DFT results

* rutile (titanium dioxide), gap: own, wavelength: 589, thickness: 500: r2SCAN with independent particles and r2SCAN's gap, at 589 nm index of refraction at λ = 589 nm (if hν is below the direct bandgap) 2.92, birefringence at 589 nm (if below the direct band gap) 0.247